Computed values

- tetragonal YFeAl₅ (space group P4/mmm): r²SCAN EFG tensor eigenvalue V_zz for Y -1.58 ×10²¹ V/m², η of the EFG at Y 0.00, EFG tensor eigenvalue V_zz for Fe 1.78 ×10²¹ V/m², η of the EFG at Fe 0.00
- hexagonal CaRh₆Si₄ (space group P6̄m2): r²SCAN EFG tensor eigenvalue V_zz for Ca -1.50 ×10²¹ V/m², η of the EFG at Ca 0.00, abs(C_Q) for Ca 1.48 MHz, highest nuclear quadrupole resonance frequency of calcium 0.317 MHz